Calculated properties

HfGaGe [Cmcm] | r2SCAN meta-GGA | DOS at EF with SOC: 0.36 per eV per atom
HfNi₂As [P6₃/mmc] | r2SCAN meta-GGA | DOS at EF with SOC: 0.68 per eV per atom
HfIrCu₄ [F4̄3m] | r2SCAN meta-GGA | DOS at EF with SOC: 0.86 per eV per atom | binding energy per atom relative to free atoms (SOC included): 4.96 eV/atom
TaMo₆ [C2/m] | r2SCAN meta-GGA | DOS at EF with SOC: 0.47 per eV per atom
Sn₃AsSe₂ [I4/mmm] | r2SCAN+rVV10 | DOS at EF with SOC: 0.30 per eV per atom
Sc3Co2NiSn3 [P-62m] | r2SCAN meta-GGA | DOS at EF with SOC: 0.46 per eV per atom
Ba₃Pt₂Zn₉ [Immm] | r2SCAN meta-GGA | DOS at EF with SOC: 0.51 per eV per atom
TaPd₉Sn₂ [P4/mmm] | r2SCAN meta-GGA | DOS at EF with SOC: 0.27 per eV per atom
Y4PTe3 [Cmmm] | r2SCAN+rVV10 | DOS at EF with SOC: 0.40 per eV per atom
MgIrGa [I2₁2₁2₁] | r2SCAN meta-GGA | DOS at EF with SOC: 0.24 per eV per atom
MgIr₆Si₄ [P6̄m2] | r2SCAN meta-GGA | DOS at EF with SOC: 0.32 per eV per atom | binding energy per atom relative to free atoms (SOC included): 5.99 eV/atom
ScIrCuIn [F-43m] | r2SCAN meta-GGA | DOS at EF with SOC: 0.57 per eV per atom
Ba₃PbFe₂O₉ [P3̄m1] | r2SCAN+U | DOS at EF with SOC: 0.14 per eV per atom
Ta₅Al₃ [C2/m] | r2SCAN meta-GGA | DOS at EF with SOC: 0.55 per eV per atom | binding energy per atom relative to free atoms (SOC included): 6.32 eV/atom
TiNiPdSn [F4̄3m] | r2SCAN meta-GGA | DOS at EF with SOC: 0.58 per eV per atom
Ge₅Te₄Se [C2/m] | r2SCAN+rVV10 | DOS at EF with SOC: 0.002 per eV per atom